First-principles data

With r²SCAN, we obtain for orthorhombic ordered Cd0.5Zn0.5Te in #31 a total-energy difference E − E(ordered I-42d) of 4.777 meV per atom.